Calculated properties

Compound	Space group	Functional	Remark	B/G	Speed of sound (longitudinal) [km s⁻¹]	Shear-wave speed c$_{s}$ [km s⁻¹]	Average sound velocity [km s⁻¹]	Characteristic Debye temperature Θ [K]	Minimum lattice thermal conductivity [W/m-K]
Sc-Ti-Rh compound ScTi$_{4}$Rh$_{5}$	P4/mmm	r²SCAN	metallic, and in good metals electrons carry most of the heat	4.46	5.28	2.20	2.48	299	0.88
Ni6AgAl	P4/mmm	r²SCAN	metallic, and in good metals electrons carry most of the heat	2.44	5.77	2.97	3.33	438	1.3